Ba3Ru2Sn7 in Cmmm
functional: r²SCAN
resistivity × MFP, worst axis: 48.7 ×10⁻¹⁶ Ω m²

CuNaO2Rb4Se in P4/mmm
functional: r²SCAN+rVV10
per-atom electron population of the occupied Se(4p) states: 5.3
barycentre of the filled part of the Se 4p band referenced to the valence band edge Ev: -1.33 eV

Au4GaMg in Cmmm
functional: r²SCAN
resistivity × MFP, worst axis: 12.1 ×10⁻¹⁶ Ω m²

H10N6P2S in P21/c, Br-on-S substitution (Br_S)
functional: HSE
transition level ε(1-/1+) measured from the VBM: 2.70 eV
transition level ε(1-/1+) measured down from the CBM: 2.95 eV

Ag4ZnIn7 in P-3m1
functional: r²SCAN
spectral reflectance R(λ) at 450 nm: 83 %
spectral reflectance R(λ) at 550 nm: 83 %
spectral reflectance R(λ) at 633 nm: 82 %
spectral reflectance R(λ) at 650 nm: 82 %

Er2PbS4 in Pnma
functional: r²SCAN shifted to the HSE06 gap
remark: 4f levels left out
direct-transition absorption onset at α = 1 × 10⁴ cm⁻¹: 3.47 eV
calculated onset–gap separation (E_onset − E_gap): 0.36 eV
direct-transition absorption onset at α = 10 × 10⁴ cm⁻¹: 3.77 eV
optical absorption coefficient for vertical transitions at a wavelength of 589 nm: 0.00 per μm
theoretical maximum power conversion efficiency of a 0.5 μm thick solar cell from direct absorption: 1.3 %

spinel Ni2CoO4 in Fd-3m
functional: r²SCAN
G: 72 GPa
Young's modulus (Y): 195 GPa

RbFeP2O7 in P21/c
functional: r²SCAN+U
Curie-Weiss temperature θCW: -59 K

AgCdCsTe2 in I-4m2
functional: r²SCAN
hole conductivity effective mass (directional harmonic mean): 0.477 m_0
median energy of optical transitions: 4.716 eV

AlCoMn2 in F-43m, neutral Al vacancy (V_Al), Al-rich regime
functional: r²SCAN
ΔEf without atomic relaxation: 3.38 eV
Δμ_tot: -2.8 μ_B

La6Au5In in Immm
functional: r²SCAN
In-site Vzz: 5.79 ×10²¹ V/m²
In quadrupolar asymmetry parameter ηQ: 0.65
In quadrupolar coupling magnitude: 108 MHz
maximum indium nuclear quadrupole resonance (NQR) frequency: 17.4 MHz

CsTbS2 in P63/mmc
functional: r²SCAN
largest local magnetic moment (spin contribution): 5.944 μ_B

Pd4GaSn2 in P1
functional: r²SCAN
density of states at the Fermi level with spin-orbit coupling: 0.29 per eV per atom

CdCl6Na2Pb in R3
functional: OFR2
CBM effective mass: 0.87 m_0

Ga2Ir2Sc in P4/mbm
functional: r²SCAN
Im ε_inter at ħω = 3 eV: 9.2
Im ε_inter at ħω = 5 eV: 10

IrRu3Sr8 in Pm-3m
functional: LAK
electronic DOS in a window of about ±0.4 eV centered on the Fermi energy: 0.813 states/eV per atom